First-principles data

Compound; Symmetry; Functional; Remark; Highest Γ-point phonon frequency including LO-TO splitting [1/cm]
sylvanite AuAgTe₄; -; OFR2; the same as without the splitting, since it is a metal in OFR2; 171
CrSc₃O₆; #148; revPBE; -; 681
AlNb₂C MAX phase; #194; HSE06+D3; the same as without the splitting, since it is a metal in HSE06+D3; 686
calcite-type FeBO3; R-3c; r2SCAN+U; with HSE06's ε∞; 1377
KLuW2O8; C2/c; PBE0; -; 968
Al₂ZnO₄ spinel; #227; PBE+D3; -; 803